Computed values

[r2SCAN] Zr2Mn12GaSn11 (P-6m2): cell volume = 483.9 Å³, number of atoms in the cell = 26
[PBEsol] UB2O6 (C2/c, No. 15): unit cell volume (Z = 4) = 470.2 Å³, volume per atom = 13.06 Å³
[GFN1-xTB (tight binding)] zinc-blende InP (F-43m): conventional cell volume = 213.3 Å³, number of formula units Z = 4, volume per atom = 26.66 Å³
[PET-MAD-S 1.6+D3(BJ) (machine-learned potential)] NaSnAlF6 (P1) (remark: doubtful: it relaxed to a cell whose proportions differ from the given one's by over 8%): unit cell volume (Z = 1) = 116.2 Å³, volume per atom = 12.91 Å³